DFT results

| Compound | Symmetry | Functional | E above hull [meV atom⁻¹] | Cohesive energy (E_coh) [eV/atom] | Electronic DOS g(E_F) [per eV per atom] | Bare electronic specific heat coefficient γ [mJ/(mol K²)] | Crystallographic density D_x [g cm⁻³] | Formation energy with SOC [eV/atom] |
|---|---|---|---|---|---|---|---|---|
| SrRhIrSn2 | P4/nmm | DFT (r2SCAN) | 0.0 | 4.79 | 0.47 | 5.55 | 9.25 | -0.609 |